Simulation summary

HgSTeZn (space group R3m) was studied in Stillinger-Weber (force field), where its unit cell volume (hexagonal axes, 12 atoms) equals 319.4 Å³ and its volume per atom equals 26.62 Å³.
Ge₂Pd₂Y (space group I4/mmm) was studied in OFR2, where its unit cell volume (Z = 2) equals 179.3 Å³ and its volume per atom equals 17.93 Å³.
Zn3AsCl3 (space group Pm) was studied in DFT-HSE06, where its unit cell volume equals 183.9 Å³ and its number of formula units Z equals 1.
Within vdW-DF2, Cl₆LiNaSn₂ (space group R3) is found to have a unit cell volume (hexagonal axes) of 835.6 Å³ and a number of formula units Z of 3.
Within r²SCAN+SOC, BiCsF₆Rb₂ (space group R3) is found to have a unit cell volume (hexagonal axes) of 697.1 Å³, a number of formula units Z of 3 and a volume per atom of 23.24 Å³.
Within DFT-PBEsol, AlCu₂GaO₄ (space group C2/m) is found to have a unit cell volume of 166.6 Å³ and a number of formula units Z of 2.
Within DFT (LDA), zinc tin nitride (ZnSnN₂) (space group P6̄m2) is found to have a unit cell volume of 49.84 Å³ and a number of atoms in the cell of 4.
Ba₈Pd₃Pt (space group R3̄m) was studied in r²SCAN+rVV10, where its unit cell volume (hexagonal axes) equals 1603 Å³ and its number of atoms in the cell equals 36.
FeMn₂Ni₄Pt (space group Cmmm) was studied in MACE-MPA-0 (machine-learned potential) (remark: doubtful: it relaxed to a cell whose proportions differ from the given one's by over 8%), where its unit cell volume (16 atoms) equals 196.5 Å³.
Within DFT-PBEsol, C₅Hf₂Si₃ (space group Imm2) is found to have a unit cell volume (20 atoms) of 222.6 Å³ and a volume per atom of 11.13 Å³.
Pb₂Se₃TeZn₂ (space group Cm) was studied in DFT-PBEsol, where its unit cell volume (16 atoms) equals 447.5 Å³ and its volume per atom equals 27.97 Å³.
Within DFT-r2SCAN, Mn₄Si₂Zr (space group P4₂/mnm) is found to have a unit cell volume (14 atoms) of 198.5 Å³.
Within r²SCAN+rVV10, As₄Cu₃La₃ (space group R3̄m) is found to have a unit cell volume (hexagonal axes, Z = 3) of 656.4 Å³.
AlGaTiZn (space group Pmmm) was studied in r²SCAN+D3(BJ)-ATM, where its unit cell volume (Z = 1) equals 58.81 Å³.
Within BEEF-vdW, Bi₄Br₂O₆Sr (space group I4/mmm) is found to have a unit cell volume of 557.3 Å³, a number of atoms in the cell of 26 and a volume per atom of 21.43 Å³.
Within BLYP, AlBa₂PbS₆ (space group P4/mmm) is found to have a unit cell volume of 283.1 Å³, a number of formula units Z of 1 and a volume per atom of 28.31 Å³.